First-principles data

orthorhombic NbPd5Pt6 (Immm, #71) by r²SCAN => elastic constant (C44) 97.3 GPa, elastic constant (C55) 113 GPa, elastic constant (C66) 92.3 GPa
monoclinic IrS4 (P2_1/c, #14) by r2SCAN+rVV10 => elastic constant (C44) 48.6 GPa, elastic constant (C55) 26.5 GPa, elastic constant (C66) 24.4 GPa, elastic constant (C15) -9.8 GPa, elastic constant (C25) -1.0 GPa, elastic constant (C35) -38.7 GPa